DFT results

Sc₂FeAl₄Ga₂ in I4/mmm by revTPSS -> near-Fermi-level density of states (DOS, window half-width ≈ 0.2 eV) 0.504 states/eV per atom
NaPO3 in P-1 by r2SCAN (remark: without LO-TO splitting) -> maximum zone-center phonon frequency (no LO-TO splitting) 1294 cm^-1